Computed values

Cs2MgGeS4 (space group I-42m) by r²SCAN -> frequency of the lowest Γ-point optical mode (negative values denote imaginary frequencies) 35.22 1/cm
Y4Cu4O4SSe3 (space group P4mm) by PBEsol -> frequency of the lowest Γ-point optical mode (negative values denote imaginary frequencies) 56.50 1/cm, average high-frequency dielectric constant 7.957, average κ_L at 300 K 2.091 W/(m K), phonon thermal conductivity κ_ph in the plane normal to c at 300 K 2.736 W/(m K), average lattice thermal conductivity of the isotopically pure crystal at 300 K 2.098 W/(m K), orientationally averaged refractive index in the long-wavelength limit 2.821
trigonal AsSeBr (space group P3m1, no. 156) by PET-OMat-S+D3(BJ) (machine-learned potential) -> frequency of the lowest Γ-point optical mode (negative values denote imaginary frequencies) 84.63 1/cm
Ag2BiSbSe4 (space group P2/m) by PBEsol -> frequency of the lowest Γ-point optical mode (negative values denote imaginary frequencies) 31.18 1/cm
tetragonal B2AsN (space group P-4m2, no. 115), 4 GPa by LDA -> frequency of the lowest Γ-point optical mode (negative values denote imaginary frequencies) 310.5 1/cm
BaRhGa (space group P4/nmm) by PBEsol -> frequency of the lowest Γ-point optical mode (negative values denote imaginary frequencies) 61.12 1/cm
orthorhombic Ca4OS3 (space group Pmn21, no. 31), +2.4% [100]/[010] shear strain by PBE0 -> frequency of the lowest Γ-point optical mode (negative values denote imaginary frequencies) 48.04 1/cm
tetragonal Fe2MnTi3 (space group P4/mmm, no. 123) by r²SCAN -> frequency of the lowest Γ-point optical mode (negative values denote imaginary frequencies) 132.3 1/cm
tetragonal Mg2AuBaSi (space group I4mm, no. 107) by PBEsol -> frequency of the lowest Γ-point optical mode (negative values denote imaginary frequencies) 83.46 1/cm, basal-plane ρ_e-ph at 300 K 19.98 micro-ohm cm, phonon-limited resistivity along the c axis at 300 K 12.58 micro-ohm cm, electron-phonon coupling parameter 0.255, electronic mean free path ℓ at 300 K 11.20 nm
tetragonal ZnPdLa2As2O2 (space group P-4m2, no. 115), ε_[100] = +0.8%, uniaxial by PBEsol -> frequency of the lowest Γ-point optical mode (negative values denote imaginary frequencies) 57.77 1/cm
rhombohedral SnMgPb3Te5 (space group R3m, no. 160) by PBEsol -> frequency of the lowest Γ-point optical mode (negative values denote imaginary frequencies) 33.45 1/cm
Nb2RuAl3 (space group R-3m) by HSE06 -> frequency of the lowest Γ-point optical mode (negative values denote imaginary frequencies) 80.87 1/cm